Computed values

formula; space group; functional; remark; result
trigonal CoMgO2; P3m1; DFT (PBEsol); not the ground state; conventional cell volume (Z = 4) 183.8 Å³
orthorhombic WZrO5; Pmn21; MACE-MPA-0 (machine-learned potential); -; "conventional cell volume (14 atoms) 210.7 Å³; volume per atom 15.05 Å³"
tetragonal Ga2Cd3MgCa6; I4mm; r2SCAN-L; -; "conventional cell volume 641.0 Å³; number of formula units Z 2"
orthorhombic GaSm4SbS9; Aea2; HSEsol; -; conventional cell volume (120 atoms) 2660 Å³
trigonal InGeSi; P-3m1; r2SCAN meta-GGA; -; conventional cell volume (Z = 26) 1838 Å³
rhombohedral strontium hexafluorogermanate; R-3m; DFT (PBEsol); -; conventional cell volume (hexagonal axes, 24 atoms) 299.8 Å³
antiperovskite Li3OBr; Pm-3m; r2SCAN meta-GGA; -; conventional cell volume (5 atoms) 61.75 Å³
Sc3In2N5; R-3m; CHGNet 0.3.0 (machine-learned potential); -; "conventional cell volume (hexagonal axes, 30 atoms) 362.2 Å³; volume per atom 12.07 Å³"
TiZnGa; P-6m2; r2SCAN meta-GGA; -; "conventional cell volume 45.15 Å³; number of atoms in the cell 3"
monoclinic Mo7W5; C2/m; MACE-MPA-0 (machine-learned potential); -; conventional cell volume (Z = 2) 379.7 Å³
2H-copper aluminum oxide; -; HSE06 hybrid DFT; -; conventional cell volume (Z = 2) 79.68 Å³
CoFe; R-3m; EAM (force field); -; "conventional cell volume (hexagonal axes) 67.76 Å³; number of formula units Z 3"
monoclinic calcium metavanadate; C2/m; r2SCAN+rVV10; -; "conventional cell volume 217.1 Å³; number of formula units Z 2; volume per atom 12.06 Å³"
Ba2PbTe3; P-3m1; r2SCAN meta-GGA; -; conventional cell volume (6 atoms) 245.5 Å³
tetragonal ZnAg4Sc5; P4/mmm; MACE-MPA-0 (machine-learned potential); -; "conventional cell volume (10 atoms) 201.1 Å³; volume per atom 20.11 Å³"
tetragonal Ni2MoTi3; P4/mmm; DFT (PBEsol); -; "conventional cell volume (Z = 1) 83.17 Å³; volume per atom 13.86 Å³"